Calculated properties

Formula, Space group, Method, Distance between the nearest strontium and gold atoms [Å], Distance between the nearest barium and gold atoms [Å], Distance between the nearest barium and strontium atoms [Å]
Ba2SrAu, R3m, r²SCAN, 3.15, 3.25, 4.43